BEEF-vdW predicts that MnCo2Ge [Fm-3m, No. 225] has a net magnetic moment of 5.00 μB/formula unit. r2SCANh gives RbCu2S3 [Cmcm, No. 63] a net magnetic moment of 0.00 μB/formula unit. PBE+U predicts that CsRb2Mn2F7 [I4/mmm, No. 139] has a net magnetic moment of 0.00 μB/formula unit. HSE06 gives Sr2TiGaN [P4/mmm, No. 123] (remark: another spin order may be lower) a net magnetic moment of 1.09 μB/formula unit. PBEsol predicts that LiMoSi [P4/nmm] has a net magnetic moment of 0.00 μB/formula unit. r2SCAN gives Ru2CuZn9 [P4/mmm, No. 123] a net magnetic moment of 0.00 μB/formula unit. PBE gives NaMnSi2O6 pyroxene a net magnetic moment of 0.00 μB/formula unit. r2SCAN predicts that Mn32Co31 [Im-3m, No. 229] has a net magnetic moment of 127.9 μB/formula unit. r2SCAN+rVV10 predicts that SnC [P-3m1, No. 164] (remark: the magnetic order is undecided) has a net magnetic moment of 0.0 μB/formula unit. r2SCAN+rVV10 predicts that Hf4Zr6Ir9AuGe2Sb8 [Cm, No. 8] has a net magnetic moment of 0.00 μB/formula unit. r2SCAN+rVV10 predicts that Na2AgTaSe4 [P-42m, No. 111] has a net magnetic moment of 0.00 μB/formula unit. r2SCAN gives Nd3AlTi3O12 [P1, No. 1] (remark: 4f moments left out) a net magnetic moment of 0.00 μB/formula unit. r2SCAN predicts that Sr2CuTaO6 [Fm-3m, No. 225] has a net magnetic moment of 0.00 μB/formula unit. r2SCAN gives Ni5Pd2 [Ibam] a net magnetic moment of 4.53 μB/formula unit. r2SCAN+rVV10 predicts that BaZrTe3 [Cmcm, No. 63] has a net magnetic moment of 0.00 μB/formula unit. r2SCAN+U+rVV10 predicts that NaTlMoBr6 [P-31c, No. 163] has a net magnetic moment of 0.00 μB/formula unit. r2SCAN+rVV10 predicts that ErYO2(SeO4) [I41/a, No. 88] (remark: 4f moments left out) has a net magnetic moment of 0.00 μB/formula unit. revPBE gives TiTaO4 [R-3m, No. 166] (remark: another spin order may be lower) a net magnetic moment of 1.00 μB/formula unit. r2SCAN+rVV10 gives LuCl3 [P63/mmc] a net magnetic moment of 0.00 μB/formula unit. r2SCAN+rVV10 predicts that Sc4CS2 [Cmmm] has a net magnetic moment of 0.00 μB/formula unit. r2SCAN+U gives Cu3HfO4 [C2/m, No. 12] a net magnetic moment of 0.00 μB/formula unit. r2SCAN predicts that NpCo2 [R3m, No. 160] has a net magnetic moment of 0.00 μB/formula unit. r2SCANh predicts that Hf23TiO24N16 [Pmm2] has a net magnetic moment of 0.00 μB/formula unit. PBEsol gives UIr2Ge2 [I4/mmm, No. 139] (remark: not the ground state) a net magnetic moment of 2.21 μB/formula unit. r2SCAN predicts that Fe2CoB2 [P2/m] (remark: another spin order may be lower) has a net magnetic moment of 6.55 μB/formula unit. r2SCAN+rVV10 gives La3Ir2HgC2 [Pmmm, No. 47] a net magnetic moment of 0.00 μB/formula unit. r2SCAN+rVV10 gives Cd(OH)Cl·H2O [Cm, No. 8] a net magnetic moment of 0.00 μB/formula unit. r2SCAN+rVV10 gives Ra2BaBr6 [P-62m, No. 189] a net magnetic moment of 0.00 μB/formula unit. r2SCAN+rVV10 gives CsCaAlTe3 [Cmcm, No. 63] a net magnetic moment of 0.00 μB/formula unit. r2SCAN+rVV10 gives HfO2 [P42/nmc] a net magnetic moment of 0.00 μB/formula unit. r2SCAN gives rutile-type CrO2 a net magnetic moment of 2.00 μB/formula unit. PBE gives Bh CoPt a net magnetic moment of 2.21 μB/formula unit.